Q: What does HSE12s give for Ta₂V₃ [Fmmm, no. 69]?
A: The softest optical mode frequency at q = 0 (negative if unstable) is 33.41 cm⁻¹.